Calculated properties

| Compound | Symmetry | Theory | Result |
|---|---|---|---|
| BaCrS2 | P4/nmm | DFT-r2SCAN | DOS-weighted average phonon frequency ω_av 172 1/cm; first-moment Debye temperature 329 K; widest phononic band gap 0 1/cm; ZPVE 31.9 meV per atom; constant-volume specific heat (Cv, 298 K) 0.367 J/(g K) |
| BiRhS | P213 | DFT-r2SCAN | average phonon frequency of the Bi atoms 112 1/cm; average phonon frequency of the Rh atoms 173 1/cm; average phonon frequency of the S atoms 273 1/cm |
| MgMnAsO6 | P-31c | r2SCAN+U | DOS-weighted average phonon frequency ω_av 409 1/cm; first-moment Debye temperature 785 K; widest phononic band gap 54 1/cm; ZPVE 76.1 meV per atom; constant-volume specific heat (Cv, 298 K) 0.643 J/(g K) |
| DyCuS2 | Pnma | DFT-r2SCAN | average phonon frequency of the Dy atoms 104 1/cm; average phonon frequency of the Cu atoms 102 1/cm; average phonon frequency of the S atoms 247 1/cm |
| Tl2Ni(SO4)2·6H2O | P21/c | r2SCAN+U | average phonon frequency of the Tl atoms 41 1/cm; average phonon frequency of the Ni atoms 213 1/cm; average phonon frequency of the H atoms 1709 1/cm; average phonon frequency of the S atoms 662 1/cm; average phonon frequency of the O atoms 452 1/cm |
| Mn3Co4Al | I4/mmm | DFT-r2SCAN | average phonon frequency of the Mn atoms 245 1/cm; average phonon frequency of the Co atoms 224 1/cm; average phonon frequency of the Al atoms 320 1/cm |
| YbBr2 | Pbcn | r2SCAN+rVV10 | average phonon frequency of the Yb atoms 80 1/cm; average phonon frequency of the Br atoms 99 1/cm |
| In2CrTeO8 | Cmmm | DFT-r2SCAN | average phonon frequency of the In atoms 178 1/cm; average phonon frequency of the Cr atoms 311 1/cm; average phonon frequency of the Te atoms 252 1/cm; average phonon frequency of the O atoms 456 1/cm |
| Cu(AsF6)F | Imma | DFT-r2SCAN | average phonon frequency of the Cu atoms 201 1/cm; average phonon frequency of the As atoms 345 1/cm; average phonon frequency of the F atoms 344 1/cm |
| SrCaCoN2 | C2/m | DFT-r2SCAN | average phonon frequency of the Sr atoms 135 1/cm; average phonon frequency of the Ca atoms 211 1/cm; average phonon frequency of the Co atoms 218 1/cm; average phonon frequency of the N atoms 416 1/cm |
| BaRh2B2 | I4/mmm | DFT-r2SCAN | average phonon frequency of the Ba atoms 85 1/cm; average phonon frequency of the Rh atoms 190 1/cm; average phonon frequency of the B atoms 484 1/cm |
| stannite-type Cu2MgSnS4 | - | DFT-r2SCAN | average phonon frequency of the Cu atoms 109 1/cm; average phonon frequency of the Mg atoms 253 1/cm; average phonon frequency of the Sn atoms 141 1/cm; average phonon frequency of the S atoms 258 1/cm |